Calculated properties

[DFT (r2SCAN)] CsCl-type CaTl (Pm-3m): DOS(E_F) = 0.45 per eV per atom
[DFT (r2SCAN)] Ca5Au2Ga (I4/mcm, no. 140) (remark: metallic, and in good metals electrons carry most of the heat): B/G = 2.22, longitudinal sound velocity v_L = 3.55 km/s, speed of sound (transverse waves) = 1.89 km/s, average speed of sound = 2.11 km/s, T_D = 206 K, glass limit of κ_lat = 0.44 W/(m K)